{"compound": "beryllium polonide (BePo)", "space_group": "F-43m", "method": "hybrid DFT (HSE06)", "assured density-of-states mass of the holes in HSE06 [mₑ]": 0.44}